Computed values

- SrSnN2 (#194): the Wannier-Mott model (on r2SCAN's masses and permittivity) radius of the exciton by the Wannier-Mott model 30.7 Å, binding energy of the exciton by the Wannier-Mott model 0.033 eV